Within HSE06, a neutral Al-on-Nb antisite in NbNiCuAl (F-43m) (32-atom cell) is found to have a N(E) within ~0.4 eV of EF of 0.315 states/eV per atom.

Within r²SCAN+U, NiIrO₄ (I4₁md, no. 109) is found to have a 11 component of the elastic stiffness tensor in Voigt notation of 412 GPa, a 12 component of the elastic stiffness tensor in Voigt notation of 29.8 GPa, a 13 component of the elastic stiffness tensor in Voigt notation of 133 GPa, a 33 component of the elastic stiffness tensor in Voigt notation of 409 GPa, a 44 component of the elastic stiffness tensor in Voigt notation of 96.7 GPa and a 66 component of the elastic stiffness tensor in Voigt notation of 28.6 GPa.

NiNa₂CuO₄ (P2/m, no. 10) was studied in PBEsol+DMFT, where its max. long-lived d moment (PM state) equals 1.753 Bohr magnetons and its highest instantaneous on-site magnetic moment of the d electrons equals 1.815 Bohr magnetons.

BaLaMg₁₇ (R3m, no. 160) was studied in r2SCAN, where its K0 equals 36 GPa.

Within HSE06+SOC, free carriers (electrons) in potassium tetrafluorobromate (KBrF₄) (I4/mcm, no. 140) is found to have a thermoelectric power at 600 K and a carrier density of 1e+18 cm⁻³ of -626 μV/K, a thermoelectric power at 600 K and a carrier density of 1e+19 cm⁻³ of -428 μV/K, a thermoelectric power at 600 K and a carrier density of 1e+20 cm⁻³ of -237 μV/K and a thermoelectric power at 600 K and a carrier density of 1e+21 cm⁻³ of -86 μV/K.

B2 HfRu (Pm-3m, no. 221) was studied in r2SCAN, where its ε2 at 0.5 eV excluding the intraband (Drude) term equals 21, its ε2 at 0.75 eV excluding the intraband (Drude) term equals 34, its ε2 at 1 eV excluding the intraband (Drude) term equals 25, its ε2 at 1.25 eV excluding the intraband (Drude) term equals 22, its ε2 at 1.5 eV excluding the intraband (Drude) term equals 20 and its ε2 at 2 eV excluding the intraband (Drude) term equals 24.

Pb₂SnSeTe₂ (Imm2, no. 44) was studied in LDA, where its mean atomic volume equals 30 Å³/atom.

Zr₂VTe₄ (C2/m, no. 12) was studied in r²SCAN+rVV10, where its calculated E_gap equals 0.0 eV.

VRe (P21/m) was studied in PBEsol, where its N(E) within ~0.2 eV of EF equals 0.589 states/eV per atom, its average vF equals 5.334 10⁵ m/s and its relative energy E_rel (reference: Imma structure) equals 53.09 meV atom⁻¹.

CaCo₂P₂ (P-3m1, no. 164) was studied in r2SCAN, where its plasma frequency equals 4.46 eV, its √⟨v_F²⟩ equals 4.12 ×10⁵ m/s, its product of electrical resistivity ρ and carrier mean free path λ equals 10.9 ×10⁻¹⁶ Ω m², its minimum plasma frequency equals 2.56 eV, its ωp,max equals 5.15 eV and its product of bulk resistivity and mean free path (ρ0λ) along the optimal axis equals 8.50 ×10⁻¹⁶ Ω m².

Within r2SCAN, Ca₂BiPdO₆ (P2₁/c, no. 14) is found to have a Bi quadrupolar coupling constant CQ (absolute value) of 60.4 MHz and a maximum bismuth nuclear quadrupole resonance (NQR) frequency of 9.83 MHz.

Within r2SCAN, a two-dimensional crystal of ScGeBiTe₄ (+0.75% biaxial strain in its plane) is found to have a hole eff. mass (directional harmonic avg.) of 0.482 m₀, a strain energy Es of 0.734 meV atom⁻¹ and an average in-plane stress (tensile positive) of 0.831 N/m.